Formula  Symmetry  System  Method  Remark  Result
CdSbP  C2, no. 5  electron carriers  HSE06 + SOC  -  peak τ-scaled power factor σS²/τ at 300 K 4.5 ×10¹⁰ W/(m K² s); peak τ-scaled power factor σS²/τ at 600 K 15 ×10¹⁰ W/(m K² s); peak τ-scaled power factor σS²/τ at 900 K 30 ×10¹⁰ W/(m K² s)
BaRhPO6  P312, no. 149  -  SevenNet-0+D3(BJ) (machine-learned potential)  -  bulk modulus B 103 GPa
Ba2Mg  P4/mmm, no. 123  -  DFT (r2SCAN)  -  C_abs/V of a small sphere in water (400–700 nm) 36 μm²/μm³; C_abs/V of a small sphere in water (700–1350 nm) 10 μm²/μm³
CaBi2O4  C2/m, no. 12  point defect Bi_i, at the chemical potential limit most favorable to the defect  r²SCAN with HSE06 band edges  further charges may be stable  defect formation energy at mid-gap 0.39 eV
KBa2P5O15  Pc, no. 7  -  DFT (r2SCAN)  -  maximum Pockels coefficient r_max 1.08 pm/V; largest product of the cubed refractive index and the Pockels coefficient 4.22 pm/V; maximum n³r/ε with ε along the applied field 0.57 pm/V
V4O3F9  P1, no. 1  -  r²SCAN+U shifted to the HSE06 gap  -  calculated absorption threshold measured from the band-gap energy 0.22 eV; energy at which direct absorption first reaches 10 per micrometre 2.85 eV; α_dir(589 nm) 0.00 per μm; ideal solar conversion efficiency of a 0.5 micron thick PV cell without phonon-assisted absorption 10.0 %
Ti3AgC  Cmcm, no. 63  -  DFT (r2SCAN)  -  distance between the nearest titanium and carbon atoms 2.10 angstrom; distance between the nearest titanium and silver atoms 2.76 angstrom
CsSrCrO4  P21/m  -  r²SCAN+U  -  DOS effective mass md* of the conduction band 3.2 m_0; 300 K effective density of conduction-band states NC 1.4e+20 cm⁻³; CB1–CB2 separation within the CBM spin channel 0.14 eV; E_CBM(opposite spin) − E_CBM 0.80 eV; hole effective mass 8.4 m_0; hole DOS mass mdh 5.3 m_0
Co3In2Ge2  Immm, no. 71  -  PBEsol+DMFT at 600 K with a fixed double counting, paramagnetic  -  DMFT spectral gap in the paramagnetic state 0.0 eV; effective mass enhancement from dynamical mean-field theory 1.54; coefficient of the T-linear electronic heat capacity per formula unit in DMFT 18.6 mJ/(mol K²); instantaneous local moment (DFT+DMFT) 1.389 Bohr magnetons; long-time μ_loc (DMFT) 0.27 Bohr magnetons
Hf0.6Si0.4O2 on a gallium nitride substrate  -  -  r²SCAN with hybrid band edges  a learned potential made the glass; this method failed a lab check: barrier for electrons  ΔEc (Hf0.6Si0.4O2 relative to GaN) 2.91 eV
calcium metagermanate wollastonite  -  point defect O_i  r²SCAN with HSE06 band edges  -  300 K emission peak width (FWHM) for capture of a CBM electron by the -1 charge state 0.77 eV
Rh4CuAl3  R-3m, no. 166  -  DFT (r2SCAN)  -  ε1 at 633 nm -2.5; imaginary permittivity ε″ at 633 nm 17
BaNi2In2  P4/nmm, no. 129  -  DFT (r2SCAN)  -  n(In 5p) per atom summed over filled states 2.4; barycentre of the filled part of the In 5p band referenced to the Fermi energy -2.33 eV
Ca2Pd  P-62m  -  DFT (r2SCAN)  -  n(Pd 4d) per atom summed over filled states 9.7; barycentre of the filled part of the Pd 4d band referenced to the Fermi energy -2.89 eV
Al7PSb6  I-4m2, no. 119  -  hybrid DFT (HSE06)  -  calculated Eg^dir 1.455 eV; directionally averaged hole effective mass (harmonic mean) 0.224 m_0
rock-salt lithium fluoride (100) on a tetragonal strontium disulfide (001) substrate, coincidence cell 3  -  -  r²SCAN+rVV10  -  work of separation 0.166 J/m2; minimum distance across the interface d_min 2.73 angstrom; potential step due to the interface dipole -0.384 eV